Simulation summary

At the DFT (r2SCAN) level, Sm4Co3Ga16 (P4/mmm) (remark: metallic, and in good metals electrons carry most of the heat) shows a K/G of 1.43, a speed of sound (longitudinal) of 4.84 km s⁻¹, a shear wave velocity of 2.91 km s⁻¹, an average sound velocity of 3.22 km s⁻¹, a T_Debye of 368 K and a minimum phonon thermal conductivity of 0.88 W/(m·K). At the DFT (r2SCAN) level, Sc4Ni3Ru (P4/mmm) (remark: metallic, and in good metals electrons carry most of the heat) shows a K/G of 2.38, a speed of sound (longitudinal) of 5.67 km s⁻¹, a shear wave velocity of 2.94 km s⁻¹, an average sound velocity of 3.29 km s⁻¹, a T_Debye of 391 K and a minimum phonon thermal conductivity of 1.0 W/(m·K).